Calculated properties

Formula, Space group, Theory, Remark, Result
film of orthorhombic MgGeN2(100) on trigonal ZrS2(0001), -, r²SCAN+rVV10 with HSE06 band edges, -, valence offset (film less substrate) -0.34 eV; conduction offset (film less substrate) 2.16 eV
Mg2SnTe3, P-3m1, PET-OMat-S (machine-learned potential), -, lowest optical phonon at the zone centre (negative if imaginary) 47.98 cm⁻¹
Ti5Ir, #12, PBEsol, -, volume 15.7 Å³/atom
Pnma NiGe(101) on P2/c GdTaO4(010), -, r²SCAN+rVV10, this method failed a lab check: work of separation, work of separation 0.950 J/m²